Calculated properties

Within r2SCAN+U, K3CoO2(O2) in Pmmm (species: O2, start: crystal) (remark: the crystal is unstable) is found to have an O2 release energy of -6.21 eV per molecule.
Within r2SCAN, KTlO2 (potassium thallium oxide) in R-3m is found to have an O2 release energy of 2.84 eV per molecule and a weight fraction released as O2 in the first step of 5.8 %.
Within r2SCAN, CuB2O4 in I-42d is found to have an O2 release energy of 3.85 eV per molecule and a weight fraction released as O2 in the first step of 10.7 %.
Li2BaNiO4 (lithium barium nickel oxide) in I-42m was studied in r2SCAN+U (remark: the crystal is unstable), where its O2 release energy equals -0.55 eV per molecule.
Within r2SCAN, Rb2NaAg2O4 in Cmcm (remark: the crystal is unstable) is found to have an O2 release energy of 0.55 eV per molecule.
Sr2YbRuO6 in P21/c was studied in r2SCAN, where its O2 release energy equals 4.64 eV per molecule and its weight fraction released as O2 in the first step equals 5.1 %.